With r2SCAN+rVV10 shifted to the HSE06 gap, we obtain for EuK₅P₄Ta (Cc, No. 9) a long-wavelength refractive index of 2.31, a high-frequency dielectric constant ε∞ of 5.32, a RI at 589 nm of 2.40, a long-wavelength refractive-index anisotropy of 0.118, a Δn at 589 nm of 0.194 and a photon energy hν at the 1 per micron onset of direct absorption of 1.84 eV.
Calculations on AsN₃Zn₂ (Cmc2₁, No. 36) with MACE-MPA-0 (machine-learned potential) yield a polycrystalline shear modulus in the Voigt-Reuss-Hill approximation of 68.20 GPa, a Young's modulus (Voigt–Reuss–Hill average) of 175.3 GPa, an isotropic Poisson ratio (VRH) of 0.285, a longitudinal acoustic velocity (polycrystalline average) of 6.311 km/s, a transverse elastic wave velocity in the polycrystal of 3.459 km/s and an elastic-constant Debye temperature TD of 501.1 K.
With r2SCAN, we obtain for Mg₃Pt₃Zn₂ (Immm, No. 71) a bulk modulus of 127 GPa.
Calculations on Zr4N5 (C2/m) with r2SCAN yield a ΔEf of -1.85 eV per atom.